DFT results

Calculations on CaIrRh3Sr in R3m with PBEsol+DMFT yield an electronic specific heat coefficient C_el/T of 18.348 mJ/(mol K²).
Calculations on Hf2Mn3Ga in R-3m (-0.5% biaxial strain in the (0001) plane) with PBEsol+DMFT yield an electronic specific heat coefficient C_el/T of 22.068 mJ/(mol K²).
Calculations on PtNi8 in I4/mmm with PBEsol+DMFT yield an electronic specific heat coefficient C_el/T of 166.95 mJ/(mol K²).
With PBEsol+DMFT, we obtain for a (100)-oriented film of NiS2 (about 9 Å thick) an electronic specific heat coefficient C_el/T of 10.947 mJ/(mol K²).
With PBEsol+DMFT, we obtain for Au3Ni in P4/mmm an electronic specific heat coefficient C_el/T of 7.476 mJ/(mol K²).
Calculations on CoIrO8Sb2 in P-1 (+0.75% biaxial strain in the (010) plane) with PBEsol+DMFT yield an electronic specific heat coefficient C_el/T of 20.11 mJ/(mol K²).
Calculations on Pd6SbY in P4/mmm (-1.2% uniaxial strain along [001]) with PBEsol+DMFT yield an electronic specific heat coefficient C_el/T of 11.480 mJ/(mol K²).
With PBEsol+DMFT, we obtain for Mg3NiSc4 in Im-3m an electronic specific heat coefficient C_el/T of 21.776 mJ/(mol K²).
Calculations on HfPdSc2 in P4/mmm (on the lattice of Sc2HfCu) with PBEsol+DMFT yield an electronic specific heat coefficient C_el/T of 12.660 mJ/(mol K²).
Calculations on AuOsRuSc3 in I4/mmm with PBEsol+DMFT (remark: doubtful: differences from other cells or methods may come from unequal k-meshes, smearings or other settings) yield an electronic specific heat coefficient C_el/T of 5.136 mJ/(mol K²).
Calculations on NbRh in Pmma with PBEsol+DMFT yield an electronic specific heat coefficient C_el/T of 5.176 mJ/(mol K²).
Calculations on LuNi4Cu3O12 in Im-3 with PBEsol+DMFT yield an electronic specific heat coefficient C_el/T of 45.00 mJ/(mol K²).
Calculations on VNi2 in I4/mmm with PBEsol+DMFT yield an electronic specific heat coefficient C_el/T of 7.236 mJ/(mol K²).
With PBEsol+DMFT, we obtain for NiPt7 in Fm-3m an electronic specific heat coefficient C_el/T of 31.784 mJ/(mol K²).
Calculations on Co3RhTi4 in P4/mmm with PBEsol+DMFT yield an electronic specific heat coefficient C_el/T of 38.560 mJ/(mol K²).
With PBEsol+DMFT, we obtain for NiAs-type SV an electronic specific heat coefficient C_el/T of 6.750 mJ/(mol K²).